Calculations on eta-Ta<sub>2</sub>N<sub>3</sub> in Pnma with GAM yield a density of states within about 0.4 eV of the Fermi energy of 0.306 states/eV per atom.
Calculations on CaBi2MnO6 in R3 with r2SCAN+U and HSE06 yield a maximum longitudinal piezoelectric coefficient e<sub>33</sub>* of 4.49 C m⁻², a hydrostatic piezoelectric strain coefficient (magnitude) of 22.9 pC/N, a maximum longitudinal g coefficient of 123 mV m/N, a maximum thickness-mode electromechanical coupling coefficient k_t² of 29.4 % and a max. thickness-shear k² of 66.5 %.
Calculations on Ti3Mg2 in R-3m with r2SCAN meta-GGA yield an a of 4.743 Å, a c-axis lattice parameter of 14.54 Å, a crystal density of 3.382 g/cm^3, a nearest-neighbor distance averaged over all atoms of 2.864 Å, a shortest Ti nearest-neighbour distance of 2.869 Å and a longest Ti bond length in the first coordination shell of 2.970 Å.
Calculations on hexagonal InGaO<sub>3</sub> in P6<sub>3</sub>/mmc with r2SCAN meta-GGA yield a dν/dP of the highest-wavenumber mode of 5.5 cm-1/GPa, a γ<sub>i</sub> of the highest-frequency mode of 1.61, a lowest Grüneisen parameter among modes from 50 cm-1 upward of 0.59 and an incompressibility of 198 GPa.
Calculations on SrCa<sub>2</sub>Si in P4/mmm with HSE06 hybrid DFT yield an average volume per atom of 35 Å³/atom.
With r2SCAN+rVV10, we obtain for cubic MgPd (110) with an antifluorite Ir<sub>2</sub>P (110) overlayer an ideal work of separation of 3.05 J/m^2, a shortest nearest-neighbor distance across the interface of 2.50 Å and a work function of Ir<sub>2</sub>P minus that of MgPd of 0.96 eV.
Calculations on SrCa<sub>2</sub>RhO<sub>6</sub> in P2<sub>1</sub>/c with r2SCAN meta-GGA yield a mean combined spin moment of each Rh atom and the polarization it induces of 3 μ_B.
With r2SCAN+rVV10, we obtain for Ca<sub>3</sub>SnBi<sub>4</sub> in Pmn2<sub>1</sub> a V<sub>zz</sub>(Sn) of -11.3 ×10²¹ V/m² and a η of the EFG at Sn of 0.46.
With PET-OMAD-S (machine-learned potential), we obtain for NbWMo<sub>2</sub> in P4/mmm an average volume per atom of 16 Å³/atom.
Calculations on interstitial H in Ag2GeO3 in P212121 (in equilibrium with the phases into which the crystal would decompose) with r2SCAN with HSE06 band edges yield a formation energy in the +1 charge state with the Fermi level at the valence band maximum of 0.00 eV and a formation energy in the 0 charge state with the Fermi level at the valence band maximum of 1.22 eV.
With HSE06 + SOC, we obtain for BiTe<sub>2</sub> in C2/m an intrinsic σ/τ along the most conductive axis at 300 K of 0.13 ×10¹⁸ per Ω m s, an intrinsic σ/τ along the most conductive axis at 600 K of 1.4 ×10¹⁸ per Ω m s, an intrinsic σ/τ along the most conductive axis at 900 K of 4.2 ×10¹⁸ per Ω m s, an intrinsic conductivity per relaxation time σ/τ at 300 K along the second most conductive axis of 0.060 ×10¹⁸ per Ω m s, an intrinsic conductivity per relaxation time σ/τ at 600 K along the second most conductive axis of 0.76 ×10¹⁸ per Ω m s and an intrinsic conductivity per relaxation time σ/τ at 900 K along the second most conductive axis of 2.7 ×10¹⁸ per Ω m s.
Calculations on LiTlCd2Te4 in I-42m with HSE06 hybrid DFT yield a calculated band gap E<sub>g</sub> of 1.4 eV.